DFT results

Formula  Symmetry  Case  Theory  Remark  Result
Pb2SeTe  R-3m  -  HSE06 hybrid DFT  -  density 8.096 g/cm³; average distance from each atom to its closest neighbor 3.137 Å
Nb4TiSe8Te2  P3m1  -  r²SCAN+rVV10  -  density 6.263 g/cm³; average distance from each atom to its closest neighbor 2.620 Å; cell parameter a 3.542 Å; c 31.89 Å; average distance from the Nb site to its 6 nearest neighbors 2.654 Å
amorphous Ge22Sb5Te49Se24 (at.%)  -  -  r²SCAN+rVV10  a learned potential made the glass  density 5.11 g/cm³
Sc29S35  R-3  -  r²SCAN+rVV10  -  density 3.27 g/cm³; decomposition energy ΔEd (compound minus competing phases) 88 meV per atom; cohesive energy of the solid 5.75 eV per atom; density of states at the Fermi level 0.38 per eV per atom
LaCu2InO5  Pc  -  r2SCAN meta-GGA  -  density 6.35 g/cm³; decomposition energy ΔEd (compound minus competing phases) 68 meV per atom; cohesive energy of the solid 4.98 eV per atom
CaCrTi(PO4)3  R3c  -  r²SCAN+U  -  density 3.09 g/cm³; decomposition energy ΔEd (compound minus competing phases) -5 meV per atom
Dy6MgSc2HfS14  P2/m  -  r²SCAN+rVV10  -  density 5.69 g/cm³; decomposition energy ΔEd (compound minus competing phases) 20 meV per atom; density of states at the Fermi level 0.08 per eV per atom
ZnNbF6  Fm-3m  under biaxial strain of -1.5% in the (001) plane  r2SCAN meta-GGA  -  density 3.639 g/cm³; average distance from each atom to its closest neighbor 1.969 Å; min. Zn–1NN distance 1.968 Å; maximum distance from Zn to its first-shell neighbors 2.038 Å; strain perpendicular to the (001) plane 0.607 %
Na2Sr2Si5O13  P-1  -  r2SCAN meta-GGA  -  density 3.15 g/cm³; decomposition energy ΔEd (compound minus competing phases) 18 meV per atom; cohesive energy of the solid 6.00 eV per atom
MoNiCu5  Cm  -  GGA-PBEsol  -  density 9.485 g/cm³; average distance from each atom to its closest neighbor 2.492 Å; cell parameter a 8.491 Å; b 2.504 Å; c 7.825 Å; conventional-cell β 96.19 °
Sc5ZrN4  C2/m  -  r²SCAN+rVV10  -  density 4.40 g/cm³; decomposition energy ΔEd (compound minus competing phases) 59 meV per atom; cohesive energy of the solid 6.39 eV per atom; density of states at the Fermi level 0.31 per eV per atom
Cu3Si  Pmmn  spin-paired calculation  r2SCAN meta-GGA  -  density 7.80 g/cm³; cohesive energy of the solid 4.15 eV per atom; density of states at the Fermi level 0.244 per eV per atom